Pt2Ag5Au5 (Pmmm, No. 47); EAM (force field); unit cell volume (Z = 1): 196.3 Å³
HgMg2Te3 (Imm2, No. 44); DFT (PBEsol); unit cell volume: 405.4 Å³; number of atoms in the cell: 12; volume per atom: 33.78 Å³
ScHf2Co4Ge4 (Immm, No. 71); r2SCAN meta-GGA; unit cell volume: 324.7 Å³; number of formula units Z: 2
Mn2BrI5 (Amm2, No. 38); r2SCAN+rVV10; unit cell volume: 538.1 Å³; number of formula units Z: 2
B1 GeC; GFN1-xTB (tight binding); unit cell volume (8 atoms): 84.97 Å³
Cu2Pt3 (P-3m1, No. 164); DFT (PBEsol); unit cell volume (Z = 1): 73.74 Å³
Rb3NaF4 (I4/mmm, No. 139); r2SCAN meta-GGA; unit cell volume: 323.4 Å³; number of formula units Z: 2
Cs2SeI4 (I4/mmm, No. 139); r2SCAN+D3(BJ); unit cell volume: 709.1 Å³; number of formula units Z: 2
Ba2AgCuTe2F2 (P-4m2, No. 115); SevenNet-l3i5 (machine-learned potential); unit cell volume: 197.7 Å³; number of formula units Z: 1
FeP4 (P2_1/c, No. 14); DFT (PBE); unit cell volume (10 atoms): 143.4 Å³; volume per atom: 14.34 Å³
MgCd3Te4 (I-42m, No. 121); HSEsol; unit cell volume (16 atoms): 539.5 Å³
2H-CuGaO2; PBEsol+D3(BJ); unit cell volume: 87.64 Å³; number of atoms in the cell: 8
CaZrP2O8 (C2/m, No. 12); SevenNet-0 (machine-learned potential); unit cell volume: 328.8 Å³; number of formula units Z: 2
SrNi2Ag3 (P6/mmm, No. 191); DFT (PBEsol); unit cell volume: 107.6 Å³; number of atoms in the cell: 6; volume per atom: 17.94 Å³
wurtzite ZnSe; PBEsol+D3(BJ); unit cell volume (Z = 2): 86.72 Å³; volume per atom: 21.68 Å³
MgY6Ag (P-6m2, No. 187); PBE+SOC; unit cell volume: 231.6 Å³; number of atoms in the cell: 8